With PBE, we obtain for potassium nitrate (KNO3) in R3m a conventional cell volume (hexagonal axes) of 248.9 Å³ and a number of atoms in the cell of 15.
With MACE-MPA-0 (machine-learned potential), we obtain for Ag2FeSe2O6 in R-3m (remark: not the ground state) a conventional cell volume (hexagonal axes, 33 atoms) of 468.6 Å³.